Calculated properties

SrNi$_4$In$_2$ (I4/mcm, #140) | DFT (r2SCAN) | net moment: 0.00 μB per atom
V$_5$Cr$_4$Co (P4/mmm, #123) | DFT (r2SCAN) | net moment: 0.10 μB per atom
TaRuS4 (Pmn21) | r²SCAN+rVV10 | net moment: 0.00 μB per atom
CoIr16Si15 (Cm) | DFT (r2SCAN) (remark: the magnetic order is undecided) | net moment: 0.00 μB per atom
Ba$_2$OsC$_2$ (P6$_3$/m, #176) | DFT (r2SCAN) (remark: the magnetic order is undecided) | net moment: 0.13 μB per atom
Ti$_5$VC$_3$ (Cmmm, #65) | DFT (r2SCAN) | net moment: 0.00 μB per atom
VFe$_4$AlSi$_2$ (11-20) (R-3m, #166), 3.9 Å film | DFT (PBEsol) (remark: doubtful) | net moment: 0.47 μB per atom
Cs$_2$YPuS$_4$ (P2/m, #10) | r²SCAN+rVV10 | net moment: 0.62 μB per atom
C$_{22}$H$_{19}$CuN$_3$O$_5$S (P1, #1) | r²SCAN+rVV10 | net moment: 0.02 μB per atom
MnFeZn$_2$ (I4/mmm, #139), at 3 GPa | OFR2 | net moment: 1.33 μB per atom
VPt$_2$S$_6$ (R-3, #148), spins ferromagnetic | r²SCAN+rVV10 | net moment: 0.12 μB per atom
Zr$_4$B$_6$Se (P-6m2, #187) | DFT (r2SCAN) | net moment: 0.00 μB per atom
LaCoRu (Imma, #74) | DFT (r2SCAN) | net moment: 0.66 μB per atom
Mg$_4$MnPt$_5$ (P4/mmm, #123) | DFT (r2SCAN) | net moment: 0.00 μB per atom
AgCuAl2Te4 (I-4) | r²SCAN+rVV10 | net moment: 0.00 μB per atom
K2TaTe3O12 (R-3m) | DFT (r2SCAN) | net moment: 0.00 μB per atom